{"formula": "InMoO4", "sg": "C2/c", "xc": "r2SCAN+U", "second-order elastic constant C44 [GPa]": 46.0, "second-order elastic constant C55 [GPa]": 99.1, "second-order elastic constant C66 [GPa]": 48.4, "second-order elastic constant C15 [GPa]": -20.5, "second-order elastic constant C25 [GPa]": -15.6, "second-order elastic constant C35 [GPa]": -5.9}
{"formula": "Cd1 Co1 Fe4 O8", "sg": "F-43m", "case": "temperature: 300, grain: 50", "xc": "Boltzmann equation in PET-OMat, on a structure that the potential relaxed and DFT didn't", "off-diagonal fraction κOD/κL at 300 K (phonon Boltzmann transport, MLFF) [%]": 5.87, "τ_4ph⁻¹/τ_tot⁻¹ for heat-carrying phonons at T = 300 K (machine-learned potential, Boltzmann equation) [%]": 4.0, "phonon mean free path at 50% cumulative lattice thermal conductivity at 300 K (BTE, machine-learning potential) [nm]": 71.7, "aa component of the lattice thermal conductivity tensor at 300 K (phonon Boltzmann equation, ML interatomic potential) [W/mK]": 8.71, "κL along b at 300 K (BTE, MLIP) [W/mK]": 8.71, "c-axis lattice thermal conductivity at 300 K from the Boltzmann transport equation with a machine-learned potential [W/mK]": 8.71}
{"formula": "Au4 Mg4 Sr3", "sg": "Immm", "xc": "r²SCAN", "remark": "metallic, and in good metals electrons carry most of the heat", "Pugh's ratio B/G": 2.44, "longitudinal elastic wave velocity (vl) [km/s]": 3.31, "shear wave velocity [km/s]": 1.71, "vm [km/s]": 1.91, "ΘD [K]": 194, "κph,min [W/mK]": 0.44}
{"formula": "Au2 La3 Sn4", "sg": "C2/m", "xc": "HSE", "enthalpy of formation [eV per atom]": -0.9}
{"formula": "Ba2 Ca1 Cr1 O6", "sg": "Fm-3m", "xc": "r²SCAN", "average phonon frequency of the Ba atoms [cm⁻¹]": 90, "average phonon frequency of the Ca atoms [cm⁻¹]": 262, "average phonon frequency of the Cr atoms [cm⁻¹]": 290, "average phonon frequency of the O atoms [cm⁻¹]": 361}
{"formula": "Ca3 Mg1 O4", "sg": "Cmmm", "case": "oxygen vacancy (V_O), Wyck. 4h, x/a = 0.26, y/b = 0, z/c = 0.5", "xc": "r2SCAN with HSE06 band edges", "remark": "further charges may be stable", "number of unpaired electrons in the +2 charge state": 0.00, "number of unpaired electrons in the +1 charge state": 1, "number of unpaired electrons in the 0 charge state": 0.00}
{"formula": "Se5 Te1", "sg": "C2", "xc": "HSE06+SOC", "intrinsic σ/τ at 900 K [×10¹⁸ per Ω m s]": 0.0043}
{"formula": "columbite TiO2", "case": "substitutional sulfur on the oxygen site (S_O)", "xc": "DD-RSH-CAM", "remark": "further charges may be stable", "(4+/0) defect level above the top of the valence band [eV]": 2.99, "(4+/0) defect level below the bottom of the conduction band [eV]": 1.89}
{"formula": "Ca1 P1 Pt1", "sg": "P6_3/mmc", "xc": "r2SCAN+rVV10", "calculated band gap Eg [eV]": 0.0}
{"formula": "M-type LuTaO4", "sg": "C2/c", "xc": "r²SCAN", "mh* (23° from a*) [mₑ]": 1.2, "hole eff. mass (23° from c) [mₑ]": 3.6, "b-axis hole effective mass [mₑ]": 6.2}
{"formula": "Ba3PdIn3Sn2", "sg": "P-62m", "xc": "r²SCAN", "calculated band gap Eg [eV]": 0.0}
{"formula": "B2 Ga1 Sc2", "sg": "Cmmm", "xc": "r²SCAN", "second-order elastic constant C44 [GPa]": 141, "second-order elastic constant C55 [GPa]": 145, "second-order elastic constant C66 [GPa]": 140}
{"formula": "Bi2 Ca1 Zn2", "sg": "P-3m1", "xc": "r2SCAN+rVV10", "enthalpy of formation [eV per atom]": -0.4}
{"formula": "PdIrTeO6", "sg": "P-31c", "xc": "r²SCAN", "theoretical density [g/cc]": 8.21}
{"formula": "beta-Si3N4", "sg": "P63/m", "case": "C on Si's site next to Ti on Si's site", "xc": "HSE", "binding energy of the complex for (C_Si-Ti_Si)^• from C_Si^• + Ti_Si^× (positive if bound) [eV]": 0.64, "binding energy of the complex for (C_Si-Ti_Si)^× from C_Si^× + Ti_Si^× (positive if bound) [eV]": 0.31, "binding energy of the complex for (C_Si-Ti_Si)′ from C_Si^× + Ti_Si′ (positive if bound) [eV]": 0.56, "binding energy of the complex for (C_Si-Ti_Si)′′ from C_Si′ + Ti_Si′ (positive if bound) [eV]": 0.70, "binding energy of the complex for (C_Si-Ti_Si)′′′ from C_Si′′ + Ti_Si′ (positive if bound) [eV]": -0.02}
{"formula": "Sb1 Zn2", "sg": "P6_3/mmc", "xc": "DFT-LDA", "atomic volume [A^3/atom]": 19}
{"formula": "Ba1 H6 Pt1", "sg": "R-3m", "xc": "r2SCAN+SOC", "spin-orbit splitting energy Δ0 of the valence band [eV]": 0.83, "SOC-induced valence-band spin splitting [meV]": 0.00, "spin-splitting coefficient αVB [eV Å]": 0.00, "spin splitting ΔCB [meV]": 0.00, "spin-splitting coefficient α for conduction electrons [eV Å]": 0.00}
{"formula": "Hf2 Rh1 Zn1", "sg": "P4/mmm", "xc": "r²SCAN", "worst-axis ρ0λ [×10⁻¹⁶ Ω m²]": 14.3}
{"formula": "Au1 Cu1 Ga1 Sc1", "sg": "F-43m", "xc": "r²SCAN", "D(EF) with spin-orbit interaction [per eV per atom]": 0.36}
{"formula": "β-AuSe", "xc": "HSE06+SOC", "Seebeck coefficient S of the undoped material at 300 K [μV/K]": -105, "Seebeck coefficient S of the undoped material at 600 K [μV/K]": -75, "Seebeck coefficient S of the undoped material at 900 K [μV/K]": -63}
{"formula": "Pb3 Se4 Sn1", "sg": "R-3m", "xc": "HSE", "calculated smallest direct gap [eV]": 0.478}
{"formula": "C16H15Br3S2", "sg": "P-1", "xc": "HSE", "calculated minimum vertical gap between the valence and conduction bands [eV]": 3.41, "calculated band gap in the presence of spin-orbit coupling [eV]": 3.41}
{"formula": "Al2 N1 Nb3 Ni1", "sg": "Fd-3m", "xc": "r²SCAN", "Vzz(Nb) [×10²¹ V/m²]": -4.47, "asymmetry parameter of the electric field gradient at Nb": 0.38, "magnitude of the Nb quadrupole coupling constant [MHz]": 34.6, "highest zero-field quadrupole resonance frequency of the Nb nuclei [MHz]": 5.69, "Vzz(Ni) [×10²¹ V/m²]": 0.80, "asymmetry parameter of the electric field gradient at Ni": 0.00}
{"formula": "YCuO3", "sg": "Pbcm", "xc": "r²SCAN", "hole Fröhlich coupling constant": 1.60, "E_bind of the hole polaron [meV]": 85, "polaronic hole mass [mₑ]": 1.7, "mean LO phonon frequency ωLO [meV]": 52}